crystal & space group & case & functional & surface ionization energy [eV] \\
\hline
HfSe3 (hafnium triselenide) & P2_1/m & (001) slab & r2SCAN+rVV10 & 5.58 \\